First-principles data

At the r²SCAN+rVV10 level, ordered Mg0.75Hg0.25Se (space group P-43m, no. 215) shows a specific heat capacity at constant volume cV (T = 298 K) of 0.315 J/g·K.